Calculated properties

* C6H8AuN3 (space group #12): r2SCAN+rVV10 shifted to the HSE06 gap refractive index at long wavelengths 1.92, electronic permittivity 3.69, refractive index at 589 nm 2.12, birefringence at long wavelengths 0.142, birefringence at 589 nm 0.552, onset of direct absorption at 1 per μm 2.42 eV
* C10H14O4Pd (space group P21/c): r2SCAN+rVV10 shifted to the HSE06 gap refractive index at long wavelengths 1.79, electronic permittivity 3.20, refractive index at 589 nm 1.83, birefringence at long wavelengths 0.224, birefringence at 589 nm 0.264, Abbe number 23
* monoclinic GaTe (space group C2/m, #12): r2SCAN+rVV10 shifted to the HSE06 gap refractive index at long wavelengths 2.90, electronic permittivity 8.43, refractive index at 589 nm 3.30, birefringence at long wavelengths 0.220, birefringence at 589 nm 0.228, onset of direct absorption at 1 per μm 1.50 eV [measured: GaTe (monoclinic, C2/m): electronic permittivity = 6.97 (in the basal plane)]
* monoclinic BaPdO$_{3}$ (space group C2/m, #12): r2SCAN shifted to the HSE06 gap refractive index at long wavelengths 2.32, electronic permittivity 5.39, refractive index at 589 nm 2.44, birefringence at long wavelengths 0.292, birefringence at 589 nm 0.332, Abbe number 15